We ran r²SCAN+D3(BJ) on Mg2SnSiO6 (R3) and found that its cell volume V (hexagonal axes) is 295.1 Å³ and its number of formula units Z is 3.
When Mo2Ru4AgAl (R-3m) is calculated with TM, the cell volume V (hexagonal axes, Z = 3) is 345.8 Å³.
When PdSnF6 (R-3m) is calculated with DFT-HSE06, the cell volume V (hexagonal axes) is 320.0 Å³, the number of atoms in the cell is 24 and the volume per atom is 13.33 Å³.
We ran DFT-PBEsol on L12 TiPd3 (Pm-3m) and found that its cell volume V is 57.84 Å³ and its number of formula units Z is 1.
We ran DFT-r2SCAN on Ge6SiC (P3m1) and found that its cell volume V (Z = 1) is 158.1 Å³.
When Lu5As2O10Cl (C2/m) is calculated with DFT-r2SCAN, the cell volume V (36 atoms) is 494.3 Å³.
We ran PET-MAD-S 1.6 (machine-learned potential) on NbCuZn (P-6m2) and found that its cell volume V (Z = 1) is 43.25 Å³.
We ran optB88-vdW on YZrBi (P4/nmm) and found that its cell volume V (6 atoms) is 161.6 Å³.
We ran DFT-PBEsol on MnCo2Al3 (I4/mmm) and found that its cell volume V (24 atoms) is 278.6 Å³ and its volume per atom is 11.61 Å³.
We ran DFT-r2SCAN on Be4B6O12Se (I-43m) and found that its cell volume V (Z = 2) is 374.4 Å³.
We ran DFT (LDA) on Ti2RuCu (P21/m) and found that its cell volume V is 110.9 Å³ and its number of atoms in the cell is 8.
When CuBO2 (I-42d) is calculated with r²SCAN+D3(BJ)-ATM, the cell volume V is 127.5 Å³, the number of atoms in the cell is 16 and the volume per atom is 7.970 Å³.